VMnIrRh (Pmmm, #47) by v2-sregTM (remark: doubtful) -> computed band-gap energy 0.0 eV
C40 TiSi2 (P6222, #180) by HISS -> computed band-gap energy 0.0 eV [experiment: TiSi2 (face-centred orthorhombic, Fddd): band gap = 0 eV (a metal, no gap)]
TiVS2 (P63/mmc) by r²SCAN -> computed band-gap energy 0.0 eV
MnAl2SnO6 (R3, #146) by HISS -> computed band-gap energy 4.3 eV
SrMgAg2In2 (P-3m1), +1% biaxial strain in the (0001) plane by HSE06 -> computed band-gap energy 0.0 eV
Sr2YCu2CoO7 (Fmmm) by r2SCAN+U -> computed band-gap energy 1.2 eV
Sc3Au2Zn4 (C2/m) by r2SCAN+SOC -> computed band-gap energy 0.0 eV
AlB2-type VB2, +4.5% shear strain between [0001] and [1-100] by HSE06 -> computed band-gap energy 0.0 eV [experiment: unstrained VB2 (P6/mmm): band gap = 0 eV (a metal, no gap)]